We ran r2SCAN+rVV10 on spinel-type K2Cd(CN)4 and found that its cell volume V (Z = 8) is 2079 Å³.
We ran DFT (PBEsol) on SrMgRh2N2 (space group P4/mmm) and found that its cell volume V is 94.54 Å³ and its number of atoms in the cell is 6.
We ran r2SCAN meta-GGA on ZrNiAg2 (space group P2_1/m) and found that its cell volume V is 1367 Å³, its number of atoms in the cell is 80 and its volume per atom is 17.09 Å³.
We ran DFT (PBE) on HfZrN2 (space group P-6m2) and found that its cell volume V is 47.64 Å³, its number of atoms in the cell is 4 and its volume per atom is 11.91 Å³.
When Hf3Ti2Pt3C (space group P6_3/mcm) is calculated with r2SCAN meta-GGA, the cell volume V is 289.3 Å³ and the number of atoms in the cell is 18.
When Bi4Sb2Te3 (space group P-3m1) is calculated with r2SCAN+D4, the cell volume V (Z = 1) is 308.1 Å³.
When BaPbZr2O6 (space group I4mm) is calculated with revTPSS, the cell volume V (Z = 2) is 296.2 Å³ and the volume per atom is 14.81 Å³.
We ran r2SCAN meta-GGA on In5GaNAs5 (space group P3m1) and found that its cell volume V (Z = 1) is 308.2 Å³ and its volume per atom is 25.69 Å³.
When Sr2TaSnO6 (space group P4/mmm) is calculated with MACE-MPA-0 (machine-learned potential), the cell volume V (10 atoms) is 140.6 Å³.
We ran r2SCAN meta-GGA on NdCuSb2 (space group P4/nmm) and found that its cell volume V (8 atoms) is 192.8 Å³.
We ran r2SCAN meta-GGA on LiPd5Tl2 (space group I4/mmm) and found that its cell volume V is 262.7 Å³ and its number of atoms in the cell is 16.
We ran GFN1-xTB (tight binding) on GeSi3 (space group Pmmn) and found that its cell volume V is 180.8 Å³ and its number of formula units Z is 2.
We ran r2SCAN+U on CoPtSnO6 (space group P4_2nm) and found that its cell volume V (18 atoms) is 198.5 Å³.
When Ti2TcFe (space group Fm-3m) is calculated with r2SCAN meta-GGA, the cell volume V is 223.0 Å³, the number of atoms in the cell is 16 and the volume per atom is 13.94 Å³.
When IrPtO4 (space group P-3m1) is calculated with PBE+D3(BJ), the cell volume V (6 atoms) is 71.64 Å³ and the volume per atom is 11.94 Å³.
We ran MACE-MPA-0 (machine-learned potential) on SiC (space group P63/mmc) and found that its cell volume V is 36.25 Å³ and its number of atoms in the cell is 4.